r²SCAN predicts that BaZn2Al2 (I4/mmm, No. 139) has a root mean square atomic displacement (Ba, ∥ c, 298 K) of 0.092 Å, a Ba RMS displacement ⊥ c at 298 K of 0.091 Å, a root mean square atomic displacement (Zn, ∥ c, 298 K) of 0.128 Å, a Zn RMS displacement ⊥ c at 298 K of 0.100 Å, a root mean square atomic displacement (Al, ∥ c, 298 K) of 0.099 Å and an Al RMS displacement ⊥ c at 298 K of 0.112 Å.

r²SCAN gives Mn2SnS4 (Cmmm, No. 65) an rms vibrational amplitude of Mn in the a direction at 298 K of 0.116 Å, a root-mean-square displacement of manganese atoms along b at 298 K of 0.113 Å, a root mean square atomic displacement (Mn, ∥ c, 298 K) of 0.102 Å, an rms vibrational amplitude of Sn in the a direction at 298 K of 0.098 Å, a root-mean-square displacement of tin atoms along b at 298 K of 0.084 Å and a root mean square atomic displacement (Sn, ∥ c, 298 K) of 0.076 Å.

r2SCAN+rVV10 gives Ba2ZnAsN (P2_1/m, No. 11) an rms vibrational amplitude of As in the a direction at 298 K of 0.100 Å, a root-mean-square displacement of arsenic atoms along b at 298 K of 0.087 Å, a root mean square atomic displacement (As, ∥ c, 298 K) of 0.119 Å, an rms vibrational amplitude of N in the a direction at 298 K of 0.099 Å, a root-mean-square displacement of nitrogen atoms along b at 298 K of 0.111 Å and a root mean square atomic displacement (N, ∥ c, 298 K) of 0.127 Å.

r²SCAN gives Bi2MgPdO6 (P2_1/c, No. 14) an rms vibrational amplitude of Bi in the a direction at 298 K of 0.075 Å, a root-mean-square displacement of bismuth atoms along b at 298 K of 0.075 Å, a root mean square atomic displacement (Bi, ∥ c, 298 K) of 0.077 Å, an rms vibrational amplitude of Mg in the a direction at 298 K of 0.080 Å, a root-mean-square displacement of magnesium atoms along b at 298 K of 0.076 Å and a root mean square atomic displacement (Mg, ∥ c, 298 K) of 0.075 Å.

r²SCAN gives YCu3(OH)6Cl3 (P-3m1, No. 164) a root mean square atomic displacement (H, ∥ c, 298 K) of 0.123 Å, a H RMS displacement ⊥ c at 298 K of 0.180 Å, a root mean square atomic displacement (Cl, ∥ c, 298 K) of 0.105 Å and a Cl RMS displacement ⊥ c at 298 K of 0.155 Å.

r²SCAN predicts that BiRhTiO6 (P312, No. 149) has a root mean square atomic displacement (O, ∥ c, 298 K) of 0.091 Å and an O RMS displacement ⊥ c at 298 K of 0.079 Å.

r2SCAN+rVV10 predicts that Sr5Al2As6 (Pbam, No. 55) has an rms vibrational amplitude of As in the a direction at 298 K of 0.088 Å, a root-mean-square displacement of arsenic atoms along b at 298 K of 0.092 Å and a root mean square atomic displacement (As, ∥ c, 298 K) of 0.092 Å.

r2SCAN+U gives MnGe2F6 (P2_1/c, No. 14) an rms vibrational amplitude of F in the a direction at 298 K of 0.180 Å, a root-mean-square displacement of fluorine atoms along b at 298 K of 0.200 Å and a root mean square atomic displacement (F, ∥ c, 298 K) of 0.171 Å.

r²SCAN predicts that LiSbO3 (lithium antimonate) (Pnna, No. 52) has an rms vibrational amplitude of Li in the a direction at 298 K of 0.139 Å, a root-mean-square displacement of lithium atoms along b at 298 K of 0.109 Å, a root mean square atomic displacement (Li, ∥ c, 298 K) of 0.130 Å, an rms vibrational amplitude of Sb in the a direction at 298 K of 0.052 Å, a root-mean-square displacement of antimony atoms along b at 298 K of 0.065 Å and a root mean square atomic displacement (Sb, ∥ c, 298 K) of 0.055 Å.

r²SCAN gives La3SbO7 (Cmcm, No. 63) an rms vibrational amplitude of La in the a direction at 298 K of 0.084 Å, a root-mean-square displacement of lanthanum atoms along b at 298 K of 0.070 Å, a root mean square atomic displacement (La, ∥ c, 298 K) of 0.065 Å, an rms vibrational amplitude of Sb in the a direction at 298 K of 0.059 Å, a root-mean-square displacement of antimony atoms along b at 298 K of 0.054 Å and a root mean square atomic displacement (Sb, ∥ c, 298 K) of 0.053 Å.

r²SCAN gives Ga2S3 (Imm2) an rms vibrational amplitude of Ga in the a direction at 298 K of 0.096 Å, a root-mean-square displacement of gallium atoms along b at 298 K of 0.100 Å, a root mean square atomic displacement (Ga, ∥ c, 298 K) of 0.102 Å, an rms vibrational amplitude of S in the a direction at 298 K of 0.108 Å, a root-mean-square displacement of sulfur atoms along b at 298 K of 0.102 Å and a root mean square atomic displacement (S, ∥ c, 298 K) of 0.098 Å.

r²SCAN gives Ag2ZrTeO6 (R-3, No. 148) a root mean square atomic displacement (Ag, ∥ c, 298 K) of 0.120 Å, an Ag RMS displacement ⊥ c at 298 K of 0.091 Å, a root mean square atomic displacement (Zr, ∥ c, 298 K) of 0.060 Å, a Zr RMS displacement ⊥ c at 298 K of 0.059 Å, a root mean square atomic displacement (Te, ∥ c, 298 K) of 0.052 Å and a Te RMS displacement ⊥ c at 298 K of 0.051 Å.